W4S7Te (space group Cm) | PET-MAD-S 1.6+D3(BJ) (machine-learned potential) | conventional cell volume 457.5 Å³ | number of formula units Z 2 | volume per atom 19.06 Å³
Rb2FeH4 (space group I4/mmm) | PBEsol | conventional cell volume (14 atoms) 284.3 Å³
InAlO$_3$ (space group P6$_3$/mmc, No. 194) | PET-OMAD-S (machine-learned potential) | cell volume V 109.4 Å³ | number of atoms in the cell 10
BiAsTe2 (space group P3m1) | MACE-MPA-0+D3(BJ) (machine-learned potential) | volume of the conventional unit cell (12 atoms) 356.8 Å³
PdPt2Al3 (space group P4/mmm) | r2SCAN | volume of the conventional unit cell (Z = 1) 86.08 Å³
Sc2TiO3 (space group P-3m1) | MACE-MPA-0 (machine-learned potential) | unit cell volume (6 atoms) 65.53 Å³
Sn (space group Cmce, No. 64) | WC | unit cell volume (8 atoms) 242.7 Å³ | volume per atom 30.34 Å³
Sr$_4$V$_4$O$_{11}$ (space group R$\bar{3}$m, No. 166) | r2SCAN | cell volume V (hexagonal axes) 746.1 Å³ | number of atoms in the cell 57
BiGaCl$_6$ (space group R$\bar{3}$, No. 148) | HSE06 | cell volume (hexagonal axes) 612.2 Å³ | number of formula units Z 3
PtSi$_2$ (space group C2/m, No. 12) | PBEsol | cell volume V (12 atoms) 186.1 Å³
Hf$_2$GeO$_6$ (space group P$\bar{3}$m1, No. 164) | PBEsol | unit-cell volume 90.80 Å³ | number of atoms in the cell 9 | volume per atom 10.09 Å³
L10 MnPd | HSE06 | conventional cell volume 30.97 Å³ | number of atoms in the cell 2 | volume per atom 15.48 Å³